{"compound": "Ta4Au", "space_group": "Fmmm", "system": "-2% biaxial strain in the (010) plane", "method": "r²SCAN", "remark": "without LO-TO splitting", "highest zone-center phonon [cm⁻¹]": 180}
{"compound": "PtSSe/SnSb2Te4 vdW heterojunction", "method": "r2SCAN+rVV10", "binding energy [meV/Å²]": 15.32, "spacing [Å]": 3.457, "interface dipole [eV]": 0.158}